crystal  symmetry  theory  atomic volume [Å^3/atom]
orthorhombic CoRu$_2$  Cmcm  MACE-MPA-0 (machine-learned potential)  13.0